formula, symmetry, theory, result
MgFe22B6, Fm-3m, r2SCAN, energy above hull 50 meV/atom; cohesive energy 4.98 eV/atom; states at Fermi level 0.61 per eV per atom; unenhanced Sommerfeld coefficient 41.5 mJ/(mol K²); density 7.11 g/cm³
Hf2TiN2, C2/m, r2SCAN, energy above hull 28 meV/atom; cohesive energy 7.01 eV/atom; states at Fermi level 0.37 per eV per atom; unenhanced Sommerfeld coefficient 4.40 mJ/(mol K²); density 11.04 g/cm³; formation energy with spin-orbit coupling -1.611 eV/atom